DFT results

CoKO2 (space group P4/nmm, tetragonal); r2SCAN+U; isochoric heat capacity (50 K) 15.2 J/(mol K); isochoric heat capacity (100 K) 40.4 J/(mol K); isochoric heat capacity (200 K) 69.2 J/(mol K); isochoric heat capacity (298 K) 82.0 J/(mol K); isochoric heat capacity (600 K) 94.4 J/(mol K); isochoric heat capacity (1000 K) 97.6 J/(mol K)
octalithium silicate (Li8SiO6) (space group P63cm, hexagonal); r2SCAN meta-GGA; isochoric heat capacity (50 K) 9 J/(mol K); isochoric heat capacity (100 K) 58 J/(mol K); isochoric heat capacity (200 K) 177 J/(mol K); isochoric heat capacity (298 K) 252 J/(mol K); isochoric heat capacity (600 K) 334 J/(mol K); isochoric heat capacity (1000 K) 358 J/(mol K)